Within r2SCAN+rVV10, CsKCdCl4 in P21/m is found to have an energy above the hull (EAH) of 63 meV atom⁻¹, an E$_{coh}$ of 3.11 eV atom⁻¹ and a ρ$_{calc}$ of 3.08 g/cm³.
Within r2SCAN+U, rhombohedral FeNiO$_8$P$_2$ in R3, no. 146 is found to have an energy above the hull (EAH) of 93 meV atom⁻¹ and a ρ$_{calc}$ of 3.56 g/cm³.
orange HgI$_2$ in P4$_2$/nmc, no. 137 was studied in r2SCAN+rVV10, where its energy above the hull (EAH) equals 5 meV atom⁻¹, its E$_{coh}$ equals 1.54 eV atom⁻¹, its ρ$_{calc}$ equals 6.25 g/cm³ and its formation energy per atom including spin-orbit coupling equals -0.328 eV atom⁻¹. Measurements on HgI2 (α (red, tetragonal), P42/nmc) find a formation enthalpy of -105.4 kJ/mol, or -0.3641 eV/atom (298.15 K). Measurements on HgI2 (α, P42/nmc) find a density of 6.36 g/cm³.
Within DFT-r2SCAN, triclinic KP$_2$S$_6$Y in P$\bar{1}$, no. 2 is found to have an energy above the hull (EAH) of 0.0 meV atom⁻¹, an E$_{coh}$ of 4.08 eV atom⁻¹ and a ρ$_{calc}$ of 2.64 g/cm³.
Within r2SCAN+rVV10, orthorhombic Ag$_2$CdS$_4$Sn in Pmn2$_1$, no. 31 is found to have an energy above the hull (EAH) of 8 meV atom⁻¹, an E$_{coh}$ of 3.37 eV atom⁻¹, a ρ$_{calc}$ of 4.94 g/cm³ and a formation energy per atom including spin-orbit coupling of -0.435 eV atom⁻¹. In the lab, Ag2CdS4Sn (orthorhombic, Cmc21) shows a density of 4.9521 g/cm³ (X-ray density). In the lab, Ag2CdS4Sn (phase not stated) shows a formation enthalpy of -383.3 kJ/mol, or -0.4966 eV/atom (298 K).
Within DFT-r2SCAN, tetragonal Bi$_2$MoO$_6$ in P4$_2$/mnm, no. 136 is found to have an energy above the hull (EAH) of 152 meV atom⁻¹, an E$_{coh}$ of 4.62 eV atom⁻¹, a ρ$_{calc}$ of 7.77 g/cm³ and a formation energy per atom including spin-orbit coupling of -1.478 eV atom⁻¹. When Bi2MoO6 (γ, Pca21) is measured, the density is 8.26 g/cm³ (observed density).
Within DFT-r2SCAN, tetragonal N$_2$TeTh$_2$ in I4/mmm, no. 139 is found to have an energy above the hull (EAH) of 0.0 meV atom⁻¹, an E$_{coh}$ of 6.83 eV atom⁻¹, a ρ$_{calc}$ of 9.28 g/cm³ and a formation energy per atom including spin-orbit coupling of -2.077 eV atom⁻¹. As measured, it has a density of 9.44 g/cm³ (U2N2Sb type, X-ray density, X-ray diffraction).
AuP2O6 in C2/c was studied in DFT-r2SCAN, where its energy above the hull (EAH) equals 40 meV atom⁻¹, its E$_{coh}$ equals 4.72 eV atom⁻¹, its ρ$_{calc}$ equals 4.55 g/cm³ and its formation energy per atom including spin-orbit coupling equals -1.697 eV atom⁻¹.
triclinic Na$_2$C$_6$O$_4$Br$_2$·4H$_2$O in P$\bar{1}$, no. 2 was studied in r2SCAN+rVV10, where its energy above the hull (EAH) equals 187 meV atom⁻¹, its E$_{coh}$ equals 4.48 eV atom⁻¹ and its ρ$_{calc}$ equals 2.41 g/cm³.
Within DFT-r2SCAN, orthorhombic Au$_4$ClCs$_5$ in Immm, no. 71 is found to have an energy above the hull (EAH) of 54 meV atom⁻¹, an E$_{coh}$ of 2.53 eV atom⁻¹, a ρ$_{calc}$ of 5.26 g/cm³ and a formation energy per atom including spin-orbit coupling of -0.638 eV atom⁻¹.
trigonal Cs$_3$F$_9$PbZn$_2$ in P$\bar{3}$m1, no. 164 was studied in DFT-r2SCAN, where its energy above the hull (EAH) equals 17 meV atom⁻¹, its E$_{coh}$ equals 3.80 eV atom⁻¹, its ρ$_{calc}$ equals 5.91 g/cm³ and its formation energy per atom including spin-orbit coupling equals -2.731 eV atom⁻¹.
Within r2SCAN+rVV10, tetragonal C$_4$H$_6$HgN$_8$ in I4$_1$/a, no. 88 is found to have an energy above the hull (EAH) of 317 meV atom⁻¹, an E$_{coh}$ of 4.29 eV atom⁻¹, a ρ$_{calc}$ of 3.00 g/cm³ and a formation energy per atom including spin-orbit coupling of 0.130 eV atom⁻¹.
Within r2SCAN+U, triclinic F$_8$MoNaSn$_2$ in P$\bar{1}$, no. 2 is found to have an energy above the hull (EAH) of 42 meV atom⁻¹, a ρ$_{calc}$ of 4.25 g/cm³ and a formation energy per atom including spin-orbit coupling of -2.615 eV atom⁻¹.
orthorhombic BrIS$_2$Tb$_2$ in Pmm2, no. 25 was studied in r2SCAN+rVV10 (remark: 4f levels left out), where its energy above the hull (EAH) equals 12 meV atom⁻¹, its ρ$_{calc}$ equals 5.14 g/cm³ and its formation energy per atom including spin-orbit coupling equals -2.175 eV atom⁻¹.
CrNb2O6 in C2/c was studied in r2SCAN+U, where its energy above the hull (EAH) equals 50 meV atom⁻¹ and its ρ$_{calc}$ equals 4.70 g/cm³.
Within DFT-r2SCAN, Li3PmTb2S6 in C2/m (remark: 4f levels left out) is found to have an energy above the hull (EAH) of 3 meV atom⁻¹ and a ρ$_{calc}$ of 4.45 g/cm³.
Within DFT-r2SCAN, tetragonal Ba$_3$F$_2$Lu$_2$O$_5$ in I4/mmm, no. 139 is found to have an energy above the hull (EAH) of 1 meV atom⁻¹, an E$_{coh}$ of 6.17 eV atom⁻¹ and a ρ$_{calc}$ of 7.01 g/cm³.
Within r2SCAN+rVV10, monoclinic RbSnTe$_3$Y in P2$_1$/m, no. 11 is found to have an energy above the hull (EAH) of 24 meV atom⁻¹, an E$_{coh}$ of 3.87 eV atom⁻¹, a ρ$_{calc}$ of 4.91 g/cm³ and a formation energy per atom including spin-orbit coupling of -1.169 eV atom⁻¹.
Within DFT-r2SCAN, LaNdCu2O2Te2 in P4mm (remark: 4f levels left out) is found to have an energy above the hull (EAH) of 17 meV atom⁻¹, a ρ$_{calc}$ of 7.18 g/cm³ and a formation energy per atom including spin-orbit coupling of -2.024 eV atom⁻¹.
tetragonal Br$_6$MnTl$_4$ in P4/mnc, no. 128 was studied in r2SCAN+U+rVV10, where its energy above the hull (EAH) equals 2 meV atom⁻¹, its ρ$_{calc}$ equals 6.64 g/cm³ and its formation energy per atom including spin-orbit coupling equals -0.983 eV atom⁻¹.
Within DFT-r2SCAN, π-BErO$_3$ (remark: 4f levels left out) is found to have an energy above the hull (EAH) of 0.0 meV atom⁻¹ and a ρ$_{calc}$ of 7.10 g/cm³.
Al6Ge5 in R-3c was studied in DFT-r2SCAN, where its energy above the hull (EAH) equals 47 meV atom⁻¹, its E$_{coh}$ equals 3.68 eV atom⁻¹ and its ρ$_{calc}$ equals 3.95 g/cm³.
Within DFT-r2SCAN, orthorhombic Mg$_2$N$_3$V in Cmc2$_1$, no. 36 is found to have an energy above the hull (EAH) of 0.0 meV atom⁻¹, an E$_{coh}$ of 4.90 eV atom⁻¹ and a ρ$_{calc}$ of 3.27 g/cm³.
Within DFT-r2SCAN, monoclinic AgLi$_3$Np$_2$S$_6$ in C2/m, no. 12 is found to have an energy above the hull (EAH) of 26 meV atom⁻¹, an E$_{coh}$ of 4.35 eV atom⁻¹, a ρ$_{calc}$ of 5.48 g/cm³ and a formation energy per atom including spin-orbit coupling of -1.507 eV atom⁻¹.
Within DFT-r2SCAN, monoclinic Ag$_2$S$_4$Tl$_2$U in C2/m, no. 12 is found to have an energy above the hull (EAH) of 0.0 meV atom⁻¹, an E$_{coh}$ of 3.88 eV atom⁻¹, a ρ$_{calc}$ of 7.44 g/cm³ and a formation energy per atom including spin-orbit coupling of -0.825 eV atom⁻¹.
Ba5TeS4 in C2/m was studied in r2SCAN+rVV10, where its energy above the hull (EAH) equals 28 meV atom⁻¹, its E$_{coh}$ equals 4.95 eV atom⁻¹, its ρ$_{calc}$ equals 4.53 g/cm³ and its formation energy per atom including spin-orbit coupling equals -2.353 eV atom⁻¹.
Within DFT-r2SCAN, Lu6UO12 in R-3 is found to have an energy above the hull (EAH) of 0.0 meV atom⁻¹, an E$_{coh}$ of 7.25 eV atom⁻¹, a ρ$_{calc}$ of 9.69 g/cm³ and a formation energy per atom including spin-orbit coupling of -3.807 eV atom⁻¹.
triclinic CsF$_8$HgPd$_2$ in P$\bar{1}$, no. 2 was studied in DFT-r2SCAN, where its energy above the hull (EAH) equals 89 meV atom⁻¹, its E$_{coh}$ equals 3.09 eV atom⁻¹, its ρ$_{calc}$ equals 5.46 g/cm³ and its formation energy per atom including spin-orbit coupling equals -1.726 eV atom⁻¹.
monoclinic CuInMnSe$_3$ in Cm, no. 8 was studied in r2SCAN+rVV10, where its energy above the hull (EAH) equals 24 meV atom⁻¹, its E$_{coh}$ equals 3.70 eV atom⁻¹ and its ρ$_{calc}$ equals 5.35 g/cm³.
orthorhombic KPuTe$_3$Zn in Cmcm, no. 63 was studied in r2SCAN+rVV10, where its energy above the hull (EAH) equals 9 meV atom⁻¹, its E$_{coh}$ equals 3.44 eV atom⁻¹, its ρ$_{calc}$ equals 6.06 g/cm³ and its formation energy per atom including spin-orbit coupling equals -1.118 eV atom⁻¹.
trigonal Ba$_3$P$_2$Se$_8$ in P$\bar{3}$m1, no. 164 was studied in r2SCAN+rVV10, where its energy above the hull (EAH) equals 29 meV atom⁻¹, its E$_{coh}$ equals 4.01 eV atom⁻¹ and its ρ$_{calc}$ equals 4.88 g/cm³.
monoclinic CdLiO$_5$Pu in C2/c, no. 15 was studied in r2SCAN+U, where its energy above the hull (EAH) equals 115 meV atom⁻¹ and its ρ$_{calc}$ equals 6.50 g/cm³.